First-principles data

When BiInHf₂O₈ [P2] is calculated with r²SCAN, the energy relative to the most stable decomposition products is 39 meV per atom.

We ran r²SCAN on CaPbMg₁₄Te₁₆ [P4̄m2] and found that its energy relative to the most stable decomposition products is 47 meV per atom.

When Tl₃PbNi₄O₁₄ [R3̄m] is calculated with r²SCAN, the energy relative to the most stable decomposition products is 16 meV per atom and the density of states at the Fermi level is 0.34 per eV per atom.

We ran r2SCAN+rVV10 on ZrV₂S₅ [P1̄] and found that its energy relative to the most stable decomposition products is 27 meV per atom.

We ran r²SCAN on Sr3WN3 [P63/m] (remark: with spin-orbit coupling) and found that its energy relative to the most stable decomposition products is 41 meV per atom.

We ran r²SCAN on Co₄RhIr [P4/mmm] and found that its energy relative to the most stable decomposition products is 25 meV per atom and its density of states at the Fermi level is 0.84 per eV per atom.

When KInBi₃P [Pnma] is calculated with r²SCAN (remark: with spin-orbit coupling), the energy relative to the most stable decomposition products is 85 meV per atom.